## BaSnCu2P2 (#164)
SevenNet-0 (machine-learned potential) results
cell volume V: 125.1 Å³
number of formula units Z: 1

## La2Pd4InGe3 (#115)
r²SCAN results
unit-cell volume (Z = 1): 202.0 Å³

## RaSnO3 (#221)
r²SCAN+D3(BJ)-ATM results
unit cell volume (Z = 1): 72.60 Å³

## SrIn2O4 (Pnma)
r²SCAN results
conventional cell volume: 371.8 Å³
number of formula units Z: 4
volume per atom: 13.28 Å³

## C18H20N4O6 (#2)
r²SCAN+rVV10 results
volume of the conventional unit cell: 420.5 Å³
number of atoms in the cell: 48
volume per atom: 8.760 Å³

## TlNbGe2 (#186)
GGA-PBE results
unit cell volume (8 atoms): 175.7 Å³

## Ca2BiNbO6 (#12)
OFR2 results
unit cell volume (Z = 2): 275.4 Å³
volume per atom: 13.77 Å³

## CuNbO3 (#167)
r²SCAN results
volume of the conventional unit cell (hexagonal axes): 330.9 Å³
number of atoms in the cell: 30

## PtZnSi (#129)
optB86b-vdW results
unit cell volume (Z = 2): 100.3 Å³
volume per atom: 16.72 Å³

## Sn2Nb2O7 (I-42d)
r²SCAN results
cell volume (44 atoms): 602.4 Å³

## Zr2Si (I4/mcm)
rMS-RPBEl results
volume of the unit cell: 233.4 Å³
number of formula units Z: 4

## Sr2MgBi2 (Cmc21)
r²SCAN+rVV10 results
volume of the unit cell: 705.0 Å³
number of atoms in the cell: 20

## C30H28N2O4 (P-1)
r²SCAN+rVV10 results
cell volume V (Z = 1): 567.7 Å³

## AgBi2O3F (#11)
r²SCAN+rVV10 results
cell volume (Z = 2): 224.4 Å³

## CaScIrPt (#38)
vdW-DF-C09 results
unit cell volume (8 atoms): 149.6 Å³
volume per atom: 18.70 Å³

## BaSrAl4O8 (P-31m)
SG4 results
unit-cell volume: 189.4 Å³
number of atoms in the cell: 14
volume per atom: 13.53 Å³

## C8H34Co4N4O18P6 (#2)
r²SCAN+rVV10 results
volume of the conventional unit cell: 706.0 Å³
number of formula units Z: 1

## Cu2PdI4 (#87)
r²SCAN+rVV10 results
conventional cell volume: 425.9 Å³
number of formula units Z: 2

## Cd4OSe3 (Pmn21)
r²SCAN results
volume of the unit cell: 403.2 Å³
number of atoms in the cell: 16

## CoNi4 (#71)
r²SCAN results
cell volume: 105.5 Å³
number of formula units Z: 2

## TiAuZn2 (#225)
HSEsol+SOC results
cell volume V (16 atoms): 235.8 Å³

## Li4Rh4PbSi3 (#107)
GGA-PBEsol results
cell volume (Z = 2): 400.9 Å³

## Ca2BiI (#156)
AM05 results
unit-cell volume (Z = 1): 158.3 Å³
volume per atom: 39.58 Å³

## ThOBr2 (#160)
r²SCAN+rVV10 results
cell volume V (hexagonal axes, 12 atoms): 301.1 Å³

## cubic CaSiO3 perovskite
rigid-ion Morse (force field) results
unit cell volume (Z = 1): 48.31 Å³

## LaTh2C6 (#15)
r²SCAN results
conventional cell volume (Z = 4): 581.8 Å³

## Ta2V2AuC3 (#194)
r²SCAN results
conventional cell volume: 190.9 Å³
number of atoms in the cell: 16

## rock-salt ScBi
r²SCAN results
cell volume V: 217.5 Å³
number of formula units Z: 4

## PdAl2O4 (I-42d)
r²SCAN results
cell volume V: 1100 Å³
number of atoms in the cell: 84

## Ti6GaSi (Pm-3)
LDA results
volume of the unit cell (Z = 1): 119.0 Å³

## chalcopyrite AgAlS2 (#122)
revTPSS results
volume of the unit cell (16 atoms): 340.0 Å³

## Cu6In2N (#225)
GGA-PBEsol results
cell volume (Z = 4): 467.4 Å³